Task: estimate the optB88-vdW result for Cd5S3Se2 in R3m.
Answer: unit-cell volume (hexagonal axes) 823.7 Å³ and number of atoms in the cell 30